Simulation summary

Ca2TeI2 [P-3m1]
functional: r2SCAN+rVV10
nearest neighbours (Ca–I): 3.13 Å
nearest neighbours (Ca–Te): 3.18 Å

Sr2(SO3)(SO4) [#8]
functional: r2SCAN
highest phonon frequency: 1181 cm-1
highest longitudinal phonon frequency at gamma: 1181 cm-1
mean phonon frequency: 435 cm-1
Debye temperature of the mean phonon frequency: 834 K
widest phonon gap: 282 cm-1
zero point energy: 80.9 meV/atom

Sn2Te3 [#62]
functional: HSE06
volume: 34 Å³ per atom

CsLiTiS3 [#63]
functional: r2SCAN
hole mass (along c): 0.50 m_e
hole mass (along b): 1.2 m_e
hole mass (along a): 14 m_e

Na3O(OH) [#46]
functional: r2SCAN
mean electron effective mass: 0.44 electron masses

quartz-type GeO2, O self-interstitial
functional: HSE06
remark: further charges may be stable
transition level above valence band (+2/0): 1.88 eV
transition level below conduction band (+2/0): 3.58 eV
transition level above valence band (0/-2): 3.97 eV
transition level below conduction band (0/-2): 1.49 eV

CoV3O8 [#1]
functional: r2SCAN+U shifted to the HSE06 gap
theoretical onset above band gap: 0.00 eV
onset of direct absorption at 10 per μm: 2.62 eV
direct absorption at 589 nm: 0.00 per μm
efficiency of an ideal solar cell 0.5 μm thick by direct absorption: 18.9 %

Ca4SeS3 [P2/c]
functional: r2SCAN
rms displacement at 298 K (S, a): 0.088 Å
rms displacement at 298 K (S, b): 0.088 Å
rms displacement at 298 K (S, c): 0.088 Å

La3Rh2In3 [#189], on the lattice of Sc3Rh2In3
functional: rVV10
theoretical band gap: 0.0 eV

Zr2CuGe2 [#12]
functional: r2SCAN
electrons per atom (filled shells, Ge 4p): 3.1
band centre from the Fermi level (filled shells, Ge 4p): -3.47 eV

CsRbFeI4 [P-1]
functional: r2SCAN+U+rVV10
largest spin moment within a sphere: 3.57 μB

Zr2NiRuBi2 [I-42d]
functional: r2SCAN
remark: signs depend on the cell's orientation
piezoelectric strain coefficient (d14): 11.6 pC/N
piezoelectric strain coefficient (d36): 13.0 pC/N

MnNi6Cd [#123]
functional: SevenNet-l3i5 (machine-learned potential)
elastic constant C44: 92.67 GPa
Poisson's ratio (Hill average): 0.338
longitudinal speed of sound in a polycrystal: 4.969 km/s
transverse speed of sound in a polycrystal: 2.456 km/s
elastic Debye temperature: 359.5 K

ScMgIrZn [#216]
functional: r2SCAN
permittivity at 633 nm (ε1): -3.1
permittivity at 633 nm (ε2): 8.8

hexagonal La(OH)3 [P63/m], (11-20) surface, ending in 2 H over O and O, from the bulk band edges
functional: HSE06
surface ionization energy: 6.5 eV

Zn(O2)Cl2 [P-1]
functional: r2SCAN+rVV10
energy above hull: 16 meV/atom
cohesive energy: 2.87 eV/atom
density: 2.88 g/cm³